Simulation summary

Cs3KMoWO8 in P3m1 by PET-OMat-S (machine-learned potential) (remark: without LO-TO splitting) => top optical phonon 881 cm⁻¹